At the r2SCAN+rVV10 with HSE06 band edges level, Fm-3m K2S(111) on P6_3/mmc BN(0001) shows a valence offset (film less substrate) of 2.69 eV and a conduction offset (film less substrate) of 0.529 eV.
According to r2SCAN+rVV10 with HSE06 band edges, P-4m2 CdZnTe2(100) [zincblende (110)] on C2/m SrBi2O4(100), lattice match 2 has a valence offset (film less substrate) of 1.20 eV and a conduction offset (film less substrate) of -0.809 eV.